Compound & Symmetry & Method & Remark & Result \\
\hline
orthorhombic LaTaO4 & - & SevenNet-0+D3(BJ) (machine-learned potential) & - & volume of the unit cell 329.6 Å³; number of formula units Z 4 \\
TaNbCN & P3m1 & PET-OMAD-S (machine-learned potential) & - & volume of the unit cell 42.63 Å³; number of formula units Z 1 \\
Ta2S5 & Cmmm & MACE-MPA-0 (machine-learned potential) & - & volume of the unit cell (14 atoms) 347.8 Å³ \\
PbBr2 & C2/m & r2SCAN+rVV10 & - & volume of the unit cell (12 atoms) 384.0 Å³ \\
tetragonal CaSi2 & - & GGA-PBEsol & - & volume of the unit cell 239.8 Å³; number of formula units Z 4 \\
GaP & - & rSCAN & - & volume of the unit cell (Z = 4) 164.4 Å³ \\
tetragonal perovskite SrHfO3 & - & GGA-PBEsol & - & volume of the unit cell (Z = 4) 268.8 Å³ \\
CsInZrF6 & C2 & r²SCAN & doubtful: it relaxed to a cell whose proportions differ from the given one's by over 8% & volume of the unit cell (18 atoms) 419.0 Å³ \\
Li7Au2 & P-31m & LDA & - & volume of the unit cell 139.7 Å³; number of formula units Z 1; volume per atom 15.52 Å³ \\
Hf3GeNbO6(AsO4)3 & Cm & r²SCAN & - & volume of the unit cell 715.5 Å³; number of formula units Z 2 \\
Cs2Cd2InAlTe6 & C2 & HSE06 & - & volume of the unit cell 3882 Å³; number of formula units Z 8 \\
Zn2AsN3 & Cmc2_1 & r2SCAN+rVV10 & - & volume of the unit cell 273.4 Å³; number of formula units Z 4 \\
AlTaO4 & Pnc2 & SevenNet-l3i5 (machine-learned potential) & - & volume of the unit cell (12 atoms) 124.8 Å³ \\
FeNi4 & I4/m & r²SCAN & - & volume of the unit cell (Z = 2) 107.8 Å³ \\
Bi2Se2Te & Pm & PET-OMAD-S+D3(BJ) (machine-learned potential) & - & volume of the unit cell (10 atoms) 282.2 Å³ \\
NbRuCuAl & F-43m & LDA & - & volume of the unit cell (16 atoms) 222.1 Å³ \\